First-principles data

According to optB88-vdW, tetragonal perovskite barium titanium oxide has a cell volume of 66.80 Å³ and a number of formula units Z of 1.
At the r²SCAN level, MgBePN3 (Cm) shows a cell volume (24 atoms) of 226.4 Å³ and a volume per atom of 9.434 Å³.
At the r²SCAN level, NiPt₃ (P4/mmm, no. 123) shows a cell volume (4 atoms) of 56.92 Å³.
According to GGA-PBE, In₂PAs (Cm, no. 8) has a cell volume (16 atoms) of 447.7 Å³.
At the r2SCAN+rVV10 level, LiTlCd2Br6 (C2/c) shows a cell volume (40 atoms) of 1311 Å³.
According to r²SCAN, CdZn₂Sb₂ (P3̄m1, no. 164) has a cell volume (5 atoms) of 120.5 Å³ and a volume per atom of 24.10 Å³.
According to PET-OMat-S (machine-learned potential), Y₂Hf₂Zr₃Ti (Fmm2, no. 42) has a cell volume of 773.0 Å³, a number of formula units Z of 4 and a volume per atom of 24.16 Å³.
At the GGA-PBEsol level, MgLa2SnO6 (R-3) shows a cell volume (hexagonal axes) of 383.1 Å³ and a number of atoms in the cell of 30.
At the r²SCAN level, Mg₁₃Ag₃ (P6̄m2, no. 187) shows a cell volume of 325.1 Å³ and a number of atoms in the cell of 16.
At the HSE level, InGaB₂P₄ (P1, no. 1) shows a cell volume of 399.4 Å³ and a number of formula units Z of 3.
According to r2SCAN+U, La₂CoCrO₆ (P2₁/c, no. 14) has a cell volume of 229.4 Å³ and a number of atoms in the cell of 20.
According to HSE, delta-Pd₂Al₃ has a cell volume (Z = 1) of 79.41 Å³ and a volume per atom of 15.88 Å³.
According to r²SCAN, Fe₄Co₅Ge₃ (Imm2, no. 44) has a cell volume (Z = 2) of 275.8 Å³.
According to HSE, CsCuGeSe₃ (P42₁2, no. 90) has a cell volume of 1610 Å³ and a number of formula units Z of 8.
According to r²SCAN, W₂Si (I4/mcm, no. 140) has a cell volume of 172.9 Å³ and a number of formula units Z of 4.
At the r²SCAN level, Pb₄CuO₅ (P2₁/m, no. 11) shows a cell volume (Z = 2) of 418.4 Å³ and a volume per atom of 20.92 Å³.